Compound & Space group & Functional & Remark & Highest Γ phonon frequency (with NAC) [1/cm] \\
\hline
Sn4As3 & R-3m & r²SCAN+D4 & the same as without the splitting, since it is a metal in r²SCAN+D4 & 173 \\